Sc$_{2}$MnAuC (space group #123) | GGA-PBEsol (remark: not the ground state) | spin polarisation in the vicinity of the Fermi level -44.21 % | G$_{H}$ 76.00 GPa | Young's modulus E in the Hill approximation 162.4 GPa | C$_{11}$ 225.6 GPa | C$_{12}$ -1.16 GPa | C$_{13}$ -18.33 GPa
FeIr3 (space group P63/mmc) | OFR2 (remark: not the ground state) | spin polarisation in the vicinity of the Fermi level 52.09 % | maximum spin magnetic moment on a single atom 2.711 Bohr magnetons